rhombohedral H1 I2 Sc1 (R3m) | mTASK | mean electron effective mass 1.45 electron masses